Calculated properties

Within DFT-r2SCAN, MgPt₂Sb₂Ti in I4̄2d, tetragonal is found to have an abs(CQ) for Ti of 2.40 MHz, a maximum titanium nuclear quadrupole resonance (NQR) frequency of 0.515 MHz, a Vzz at the Sb nucleus of -3.92 ×10²¹ V/m², a (Vxx − Vyy)/Vzz at the Sb site of 0.63, an abs(CQ) for Sb of 51.5 MHz and a maximum antimony nuclear quadrupole resonance (NQR) frequency of 14.5 MHz.
AlCu₅Ga₂ in I4/mmm, tetragonal was studied in DFT-r2SCAN, where its density of states at the Fermi energy equals 0.21 per eV per atom.
Within DFT-r2SCAN, CuO₁₄S₂Te₂Y₂ in P1̄, triclinic is found to have an effective mass of holes at 11° to the b-axis of 46 m_e.
Rb2LiNpCl6 in Fm-3m was studied in r²SCAN+rVV10, where its net magnetization equals 0.16 T.
AgAuCd₂ in Fm3̄m, cubic was studied in DFT-r2SCAN, where its volume-normalised absorption cross-section of a small spherical particle in water over 400–700 nm equals 16 μm²/μm³ and its volume-normalised absorption cross-section of a small spherical particle in water over 700–1350 nm equals 1.4 μm²/μm³.
spinel CdCr₂O₄ in Fd3̄m, cubic was studied in r²SCAN+U, where its net magnetization equals 0.9 μ_B/atom.
Within r²SCAN+rVV10 with HSE06 band edges, vanadium replacing Pr in NaPrTe₂ in Fd3̄m, cubic is found to have an emission linewidth at 300 K for electron capture by the 0 charge state of 0.29 eV.
Within r²SCAN + SOC, Co₂Mg₂Sn in P4/mbm, tetragonal is found to have a mL(Co) with spins along the c direction of 0.079 μB and a mL(Co) with spins along the a direction of 0.076 μB.
C₁₂H₁₁NO₃ in P1̄, triclinic was studied in r²SCAN+rVV10, where its modulus of elasticity in shear equals 5.8 GPa, its E-modulus equals 15.0 GPa, its Poisson ratio equals 0.30, its ρ equals 1.50 g/cm³, its inverse volume compressibility equals 11.5 GPa and its universal anisotropy index A^U equals 3.0.
Within HSE06 + SOC, positive charge carriers (holes) in Bi₂Se₂Te in R3m, rhombohedral is found to have a S (900 K, doping 1e+20 cm⁻³) of 226 uV/K and a S (900 K, doping 1e+21 cm⁻³) of 120 uV/K.
LaNNiP in P4/nmm, tetragonal was studied in DFT-r2SCAN, where its plasma energy equals 3.51 eV, its root-mean-square Fermi velocity equals 4.48 ×10⁵ m/s, its interconnect figure of merit ρλ equals 18.7 ×10⁻¹⁶ Ω m², its lowest Drude plasma frequency equals 2.49 eV, its maximum plasma frequency equals 3.92 eV and its ρ0λ along the best axis equals 15.6 ×10⁻¹⁶ Ω m².
Au₃In₄La in P4/mmm, tetragonal was studied in DFT-r2SCAN, where its superconducting energy gap equals 0.13 meV, its λL equals 45 nm, its SC coherence length (ξ) equals 790 nm, its phonon-enhanced Sommerfeld coefficient equals 13 mJ/(K² mol of formula units), its DOS at EF summed over both spin channels equals 0.43 per eV per atom and its plasma energy ħω_p equals 5.4 eV.
the dolomite-type C₂CdMgO₆(101̄4) surface was studied in r²SCAN+rVV10, where its surface electron affinity at the semilocal level equals 2.75 eV and its surface ionization potential (semilocal DFT) equals 7.21 eV.
Te vacancy in BiTeI in P21/m was studied in r²SCAN+rVV10 with HSE06 band edges (remark: further charges may be stable), where its zero-phonon line energy E_ZPL for capture of a hole by the defect with charge -2 equals 1.09 eV, its relaxation energy E_rel (hole capture, initial charge -2) equals 0.53 eV, its ⟨ħω⟩ (h⁺ capture, initial q = -2) equals 5 meV, its S (Huang–Rhys, lower bound) for h⁺ capture at q = -2 equals 99.5, its classical activation barrier to radiationless hole capture at a centre of charge -2 equals 0.15 eV and its luminescence band maximum for radiative capture of a hole by the defect with charge -2 equals 0.56 eV.
Within DFT-HSE06, Pt replacing Si in a-SiN₁.₃₃₃ (mean over sites) (remark: this method failed its lab check in oxides; a learned potential made the glass) is found to have a defect U_eff, charge state -1 of 0.47 eV and a defect U_eff, charge state -2 of 1.47 eV.
CrMg₂S₈Sc₃ in R3̄m, rhombohedral was studied in DFT-r2SCAN, where its ΔHf equals -1.8 eV/atom.
GaRuScZr in P4mm, tetragonal was studied in r²SCAN+SOC, where its density of electronic states g(E) within roughly 0.4 eV on either side of the Fermi level equals 0.357 states/eV per atom.
Within r²SCAN+rVV10, Cu₂GeTe₃ in Cc, monoclinic is found to have a number of electrons in occupied 3d states per Cu atom of 9.8, an occupied Cu 3d band center relative to the Fermi level of -2.79 eV, a number of electrons in occupied 4s states per Ge atom of 1.5, an occupied Ge 4s band center relative to the Fermi level of -9.74 eV, a number of electrons in occupied 4p states per Ge atom of 2.4 and a number of electrons in occupied 5s states per Te atom of 1.8.
Within r²SCAN+rVV10, C₁₄H₁₂ClN₅ in P1̄, triclinic is found to have a 45 component of the elastic stiffness tensor in Voigt notation of -2.7 GPa, a 46 component of the elastic stiffness tensor in Voigt notation of 0.1 GPa and a 56 component of the elastic stiffness tensor in Voigt notation of -0.6 GPa.
Hf2MnAl in P4/mmm was studied in DFT-r2SCAN, where its Vzz at the Hf nucleus equals 3.54 ×10²¹ V/m², its (Vxx − Vyy)/Vzz at the Hf site equals 0.00, its abs(CQ) for Hf equals 289 MHz, its maximum hafnium nuclear quadrupole resonance (NQR) frequency equals 61.9 MHz, its Vzz at the Mn nucleus equals 1.89 ×10²¹ V/m² and its (Vxx − Vyy)/Vzz at the Mn site equals 0.00.
B₂Ru₃Sm in P6/mmm, hexagonal was studied in DFT-r2SCAN, where its L* equals 73, its CIELAB red-green coordinate a* equals 9, its CIELAB b* equals 2 and its C* equals 9.
Cs₃Nd₂ScTe₆ in C2/m, monoclinic was studied in r²SCAN+rVV10 shifted to the HSE06 gap (remark: 4f levels left out), where its calculated absorption onset relative to the band gap equals 0.73 eV, its absorption threshold for vertical transitions at α = 10 μm⁻¹ equals 2.61 eV, its α_dir(589 nm) equals 0.00 per μm and its ideal solar conversion efficiency of a 0.5 micron thick PV cell without phonon-assisted absorption equals 8.4 %.
Within r²SCAN+rVV10, RbNiPu2Se4 in Cmcm is found to have a density of states at the Fermi energy of 0.35 per eV per atom.
Cl₆Cu₂Pb in R3, rhombohedral was studied in r²SCAN+D3(BJ) (remark: without LO-TO splitting), where its ω_max(Γ) equals 308 1/cm.
Within r²SCAN with HSE06 band edges, a Si-on-Be antisite defect in Be₂GeP₄Si in I4̄, tetragonal (site 2a at 0 0 0) (remark: further charges may be stable) is found to have a double donor level (+2/+1) above Ev of 1.40 eV, a double donor level (+2/+1) below Ec of 0.18 eV, a donor level (+1/0) above Ev of 1.53 eV and a donor level (+1/0) below Ec of 0.04 eV.
SrNiF6 in R-3m (-3% biaxial strain in the (11-20) plane) was studied in DFT-r2SCAN, where its lowest Γ-point phonon frequency excluding acoustic modes (imaginary reported as negative) equals -57.65 1/cm, its relative permittivity εr (electronic contribution, averaged over directions) equals 3.069 and its static refractive index n(0) averaged over directions equals 1.752.
Within r²SCAN+U, NbNi₂O₆Sc in P1̄, triclinic is found to have a largest atomic magnetic moment of 1.67 μB, a net magnetization of 0.00 T and a min(E_non-FM) − EFM of -83 meV per magnetic atom.
Within DFT-r2SCAN, Co₉Hf₂La in R3̄m, rhombohedral is found to have a ΔHf of -0.1 eV/atom.
Al₂Ga₅ in C2/c, monoclinic was studied in DFT-r2SCAN, where its λ at the reflectance dip equals 650 nm and its minimum reflectance of the dip equals 82 %.
O replacing F in C₁₆H₈F₄N₂S₂ in P2₁/c, monoclinic (site 4e at 0.17 0.05 0.11) was studied in r²SCAN+rVV10 with HSE06 band edges, where its 0–0 transition energy for electron capture starting from charge state 0 equals 1.98 eV, its structural relaxation energy after a defect of charge 0 captures an electron equals 0.25 eV, its mean phonon energy Eph for capture of an electron by the 0 charge state equals 128 meV, its classical energy barrier to non-radiative electron capture by the defect in charge state 0 equals 2.95 eV, its photoluminescence peak energy for radiative recombination of a conduction-band electron with the defect in charge state 0 equals 1.73 eV and its emission linewidth at 300 K for electron capture by the 0 charge state equals 0.43 eV.
Within r²SCAN+rVV10, C₇H₅N in C2/c, monoclinic is found to have a Vzz at the N nucleus of -9.40 ×10²¹ V/m², a (Vxx − Vyy)/Vzz at the N site of 0.31, an abs(CQ) for N of 4.65 MHz and a maximum nitrogen nuclear quadrupole resonance (NQR) frequency of 3.84 MHz.
Within DFT-r2SCAN, DySCl in P21/c is found to have a B0 of 60 GPa.